Hf5Sc3P8 in No. 166 / r2SCAN / L* (CIELAB colour): 64 / CIE 1976 a* coordinate: -1 / b* value: -4 / CIELAB chroma: 4
CuTbAs2 in No. 129 / r2SCAN / L* (CIELAB colour): 72 / CIE 1976 a* coordinate: 5 / b* value: 4 / CIELAB chroma: 7
PtSr2Ba2 in No. 123 / r2SCAN / L* (CIELAB colour): 80 / CIE 1976 a* coordinate: -1 / b* value: 35 / CIELAB chroma: 35
Sn3PtPd2La3 in No. 189 / r2SCAN / L* (CIELAB colour): 77 / CIE 1976 a* coordinate: 1 / b* value: 1 / CIELAB chroma: 2